Within GW (G₀W₀@PBE), AuSbS2 (Pnma) is found to have a calculated minimum direct band gap of 1.120 eV and a median of the optical transition energies of 3.575 eV. Within DFT (r2SCAN), In3Au4Ge (Pmm2) is found to have a small-sphere absorption in water over the 400–700 nm range of 9.3 μm²/μm³ and a small-sphere absorption in water over the 700–1350 nm range of 2.2 μm²/μm³. Within DFT (r2SCAN), CaBaSi2 (Pmc2_1) is found to have a partial DOS of Ba 5d states at E_F per eV and Ba atom of 0.57, a partial DOS of Ca 3d states at E_F per eV and Ca atom of 0.29 and a partial DOS of Si 3p states at E_F per eV and Si atom of 0.18. Ni2MgO3 (Immm) was studied in r2SCAN+U, where its calculated minimum direct band gap equals 3.81 eV. B6As5Sb (Pm) was studied in DFT-LDA (remark: doubtful), where its electron effective mass equals 0.29 m_e. Within DFT (r2SCAN), Ga6Mn2Ti3 (Pmmn) is found to have a partial DOS of Ti 3d states at E_F per eV and Ti atom of 1.02, a partial DOS of Mn 3d states at E_F per eV and Mn atom of 0.61, a partial DOS of Ga 4s states at E_F per eV and Ga atom of 0.016 and a partial DOS of Ga 4p states at E_F per eV and Ga atom of 0.16. Within DFT (r2SCAN), the sillenite bismuth silicon oxide(310) surface (outermost layer Bi (out of Bi2O3), subsurface a half-occupied layer of O, 3 O, a half-occupied layer of O, O, BiO3 (out of Bi2O3) and Bi2O) is found to have a displacement of surface bismuth atoms away from the middle of the slab of -0.07 Å. Within DFT (r2SCAN), AgGa7Al3 (P3m1) is found to have a 3p-projected electron count per Al site in the occupied bands of 2.0 and a normalized first moment of the occupied Al 3p projected density of states about E_F of -4.29 eV. the spinel nickel germanate(111) surface (outermost layer a half-occupied layer of Ni, subsurface 4 O, from the bulk band edges) was studied in hybrid DFT (HSE06), where its E_vac − E_VBM equals 5.44 eV. Within HISS, LuYO3 (Pnma) (+4.5% equibiaxial strain in (001), other strain components zero) is found to have a calculated minimum direct band gap of 6.399 eV. Within DSH, Li2TlPO4 (I-42m) (-0.5% uniaxial strain along [100]) is found to have a calculated bandgap of 5.74 eV. Within DFT (r2SCAN), Sr4Te3 (R-3m) (at 1.5 gigapascals) (remark: without LO-TO splitting) is found to have a highest-frequency Γ mode without LO–TO splitting of 159 cm-1. Within DFT-LDA, SnTi3 (Pm-3m) (-0.8% biaxial strain parallel to (001)) is found to have an energy relative to the unstrained structure of 0.152 meV/atom and an average in-plane normal stress (+ tensile, − compressive) of -0.197 GPa. Within r2SCAN+rVV10 with HSE06 band edges, YH2(110) (Fm-3m) on top of CaTiO3(100) (Pnma) (remark: this method failed a lab check: a barrier's change between two metals on one substrate) is found to have an n-SBH of 0.16 eV and a p-SBH of 3.77 eV. Within r2SCAN with HSE06 band edges, a C-for-O substitution (CO) in lead iodide hydroxide (Pnma) (host decomposition products as atomic reservoirs) is found to have a defect formation energy of the +2 charge state for E_F at the valence band edge of 1.88 eV, a defect formation energy of the +1 charge state for E_F at the valence band edge of 3.42 eV, a defect formation energy of the 0 charge state for E_F at the valence band edge of 5.24 eV and a defect formation energy of the -1 charge state for E_F at the valence band edge of 7.05 eV. A (001) slab of sodium ferrate(IV) (P-1) (outermost layer Na, subsurface O) was studied in r2SCAN+U, where its local moment on the iron atoms nearest the surface equals 3.03 μB.